Simulation summary

Ga3 Mg1 Y2 in Fmmm, orthorhombic by r2SCAN meta-GGA => energy above the convex hull 83 meV atom⁻¹, E_coh 3.67 eV atom⁻¹, D(EF) 0.43 per eV per atom, band value of the electronic specific heat coefficient 6.06 mJ/(mol K²), ρ_calc 5.37 g cm⁻³
Bi3 Y5 in Pnma, orthorhombic by r2SCAN+rVV10 => energy above the convex hull 0.0 meV atom⁻¹, E_coh 4.56 eV atom⁻¹, D(EF) 0.43 per eV per atom, band value of the electronic specific heat coefficient 8.16 mJ/(mol K²), ρ_calc 7.60 g cm⁻³, spin-orbit-corrected formation energy per atom -0.863 eV atom⁻¹
Cu5 Fe1 in Amm2, orthorhombic by r2SCAN meta-GGA => energy above the convex hull 98 meV atom⁻¹, E_coh 3.92 eV atom⁻¹, D(EF) 0.49 per eV per atom, band value of the electronic specific heat coefficient 6.90 mJ/(mol K²), ρ_calc 8.91 g cm⁻³
Pd2 Si3 in P63/mmc, hexagonal by r2SCAN meta-GGA => energy above the convex hull 143 meV atom⁻¹, E_coh 4.71 eV atom⁻¹, D(EF) 0.24 per eV per atom, band value of the electronic specific heat coefficient 2.90 mJ/(mol K²), ρ_calc 6.27 g cm⁻³
B4 V1 Y1 in P6/mmm, hexagonal by r2SCAN meta-GGA => energy above the convex hull 58 meV atom⁻¹, E_coh 6.30 eV atom⁻¹, D(EF) 0.21 per eV per atom, band value of the electronic specific heat coefficient 3.00 mJ/(mol K²), ρ_calc 5.25 g cm⁻³
InGa5Sn in P4/mmm by r2SCAN meta-GGA => energy above the convex hull 169 meV atom⁻¹, E_coh 2.67 eV atom⁻¹, D(EF) 0.40 per eV per atom, band value of the electronic specific heat coefficient 6.65 mJ/(mol K²), ρ_calc 6.46 g cm⁻³, spin-orbit-corrected formation energy per atom 0.170 eV atom⁻¹
Al8 La3 Sc1 in R3m, rhombohedral by r2SCAN meta-GGA => energy above the convex hull 37 meV atom⁻¹, E_coh 4.21 eV atom⁻¹, D(EF) 0.70 per eV per atom, band value of the electronic specific heat coefficient 19.8 mJ/(mol K²), ρ_calc 4.39 g cm⁻³
Ge1 La2 P3 Pd4 in P4mm, tetragonal by r2SCAN meta-GGA => energy above the convex hull 31 meV atom⁻¹, E_coh 4.88 eV atom⁻¹, D(EF) 0.35 per eV per atom, band value of the electronic specific heat coefficient 8.3 mJ/(mol K²), ρ_calc 7.98 g cm⁻³